Computed values

## potassium orthostannate in P$\bar{1}$
G₀W₀@r2SCAN results
smallest direct quasiparticle gap from G0W0 on top of r2SCAN: 5.10 eV
ΔE$_{g}$ (direct minus fundamental, G0W0 from r²SCAN): 0.08 eV

## Ga$_{4}$Ir$_{3}$FeCa$_{2}$ in P$\bar{4}$m2
r2SCAN results
formation energy: -0.54 eV atom⁻¹

## C in Fd-3m, +1.2% biaxial strain in the (110) plane
r2SCAN results
mass per unit volume: 3.448 g/cm3
nearest-neighbor distance averaged over all atoms: 1.548 Å
minimum first-shell coordination distance d$_{min}$ of C: 1.548 Å
maximum first-shell bond length around carbon: 1.561 Å
strain perpendicular to the (110) plane: -0.137 %
experiment: unstrained C (diamond, Fd-3m): density 3.51 g/cm³ (298 K, type I)

## CrGaBiO$_{6}$ in P4$_{2}$nm, at 600 K
r2SCAN results
intragrain lattice thermal conductivity along a for a grain size of 100 nm: 3.3 W/m·K
b-axis lattice thermal conductivity of a single 100 nm grain: 3.3 W/m·K
lattice thermal conductivity along the c axis within a single 100 nm grain: 2.9 W/m·K

## Mn$_{8}$Ba$_{8}$O$_{21}$ in Pm
r2SCAN+U results
formation energy: -2.56 eV atom⁻¹

## Yb$_{2}$C$_{3}$ in I$\bar{4}$3d
r2SCAN results
B$_{0}$: 96 GPa

## Pt2B in P63/mmc
r2SCAN results
ε$_{1}$ at 633 nm: -3.0
imaginary part of the relative permittivity at 633 nm: 16

## AgMn4Se8 in F-43m
r2SCAN results
remark: metallic, and in good metals electrons carry most of the heat
B/G ratio: 3.06
speed of sound (longitudinal): 3.57 km s⁻¹
transverse sound velocity: 1.70 km s⁻¹
average sound velocity: 1.92 km s⁻¹
Debye temperature: 202 K
minimum lattice thermal conductivity: 0.49 W/m·K

## HoTl$_{3}$As$_{2}$O$_{6}$ in P$\bar{3}$m1
r2SCAN results
6s orbital population per Tl atom (occupied states): 1.9
mean energy of the filled thallium 6s states measured from the valence band edge: -3.66 eV
6p orbital population per Tl atom (occupied states): 0.6
mean energy of the filled thallium 6p states measured from the valence band edge: -3.01 eV
5d orbital population per Ho atom (occupied states): 1.3
mean energy of the filled holmium 5d states measured from the valence band edge: -4.07 eV

## Pd$_{3}$CdO$_{4}$ in Pm$\bar{3}$n, neutral vacancy on the Cd sublattice (V$_{Cd}$), 32-atom cell
PBEsol+DMFT results
largest paramagnetic-state d-shell local moment at long times: 0.107 μ_B
instantaneous d-shell moment (maximum over sites): 0.963 μ_B

## InBiBa$_{2}$Se$_{5}$ in Cmc2$_{1}$, at 300 K
r2SCAN+rVV10 results
intragrain lattice thermal conductivity along a for a grain size of 100 nm: 1.7 W/m·K
b-axis lattice thermal conductivity of a single 100 nm grain: 0.53 W/m·K
lattice thermal conductivity along the c axis within a single 100 nm grain: 0.66 W/m·K

## Bi$_{3}$Pd$_{12}$V in P4/mmm
r2SCAN results
formation energy: -0.23 eV atom⁻¹